According to DFT-PBEsol, Hf2Bi (I4/mmm) has an average DOS within approximately ±0.4 eV of the Fermi level of 0.772 states/eV per atom.

According to SOGGA, the hafnium tantalum titanium nitride Hf3Ta2TiN6 (P3m1) has an average DOS within approximately ±0.4 eV of the Fermi level of 0.270 states/eV per atom.

According to vdW-DF-C09, a neutral Ca-site vacancy (V_Ca) in ordered Ba1.5Ca0.5Mg (P4/mmm) (24-site supercell) has an average DOS within approximately ±0.4 eV of the Fermi level of 1.048 states/eV per atom.

According to HSE06+D3(BJ), the titanium niobium telluride TiNbTe (P4/nmm) has an average DOS within approximately ±0.4 eV of the Fermi level of 0.504 states/eV per atom.

At the DFT (LDA) level, Cu2Al9 (P21/c) shows an average DOS within approximately ±0.4 eV of the Fermi level of 0.345 states/eV per atom.

At the vdW-DF2 level, a neutral Au vacancy in Pd5AuCu2 (I4/mmm) (32-atom cell) shows an average DOS within approximately ±0.4 eV of the Fermi level of 0.875 states/eV per atom.

According to DFT-r2SCAN, SrCaPt4Sb4 (P4mm) (1 + 1 superlattice) has an average DOS within approximately ±0.4 eV of the Fermi level of 0.450 states/eV per atom.

At the DFT-PBEsol level, a Sc-for-Zr substitution (Sc_Zr) (next to 12 Al and 4 Zr) in Y-Zr-Al compound YZr3Al8 (R3m) (sublattice concentration 1/12) shows an average DOS within approximately ±0.4 eV of the Fermi level of 0.414 states/eV per atom.